Computed values

Calculations on Ta3W3Li4 (space group Amm2, no. 38) with r2SCAN yield a unit cell volume (20 atoms) of 335.3 Å³ and a volume per atom of 16.77 Å³.
Calculations on ZrNb2Ir (space group F-43m, no. 216) with r2SCAN yield a cell volume of 280.0 Å³ and a number of atoms in the cell of 16.
Calculations on nickelpicromerite (K2Ni(SO4)2·6H2O) with r2SCAN+U yield a unit-cell volume of 640.5 Å³ and a number of formula units Z of 2.
Calculations on Cs2ZnGe3Te8 (space group P212121) with PBEsol yield a unit cell volume (56 atoms) of 1957 Å³ and a volume per atom of 34.94 Å³.
Calculations on Ir2SbAsTe2 (space group Pm, no. 6) with mBEEF yield a volume of the unit cell of 127.2 Å³ and a number of atoms in the cell of 6.
With PET-MAD (a learned potential that was trained on r2SCAN), at its own relaxed structure and not DFT's, we obtain for Ruddlesden-Popper strontium orthotitanate a volume of the unit cell of 190.8 Å³ and a number of atoms in the cell of 14.
Calculations on CsYCdSe3 (space group Cmcm, no. 63) with r2SCAN yield a volume of the conventional unit cell (24 atoms) of 769.9 Å³.
Calculations on Rh2Pt (space group R32, no. 155) with MACE-MPA-0 (machine-learned potential) yield a unit cell volume (hexagonal axes) of 263.5 Å³, a number of formula units Z of 6 and a volume per atom of 14.64 Å³.